First-principles data

AlBiGeO5 in C2/c, no. 15 / r2SCAN (remark: has imaginary modes) / min. phonon freq. (imag. as negative): -29 cm-1 / maximum phonon frequency: 839 cm-1 / highest zone-center longitudinal optical phonon frequency: 835 cm-1